Computed values

| Crystal | Symmetry | Theory | Result |
|---|---|---|---|
| BaCaSe₂ (barium calcium selenide) | R3̄m, No. 166 | r²SCAN+rVV10 | V_zz(Ba) -3.89 ×10²¹ V/m²; Ba-site field-gradient asymmetry parameter 0.00; abs(C_Q) for Ba 22.2 MHz; highest Ba NQR frequency 11.1 MHz; V_zz(Ca) 0.57 ×10²¹ V/m²; Ca-site field-gradient asymmetry parameter 0.00 |
| CsAgAcBr5 | C2/c | r²SCAN+rVV10 | V_zz(Cs) 5.73 ×10²¹ V/m²; Cs-site field-gradient asymmetry parameter 0.68; abs(C_Q) for Cs 0.475 MHz; highest Cs NQR frequency 0.097 MHz; V_zz(Ag) -3.39 ×10²¹ V/m²; Ag-site field-gradient asymmetry parameter 0.27 |